compound  symmetry  method  theoretical E_g [eV]
In2AlGaP2As2  Ima2  B3LYP  1.68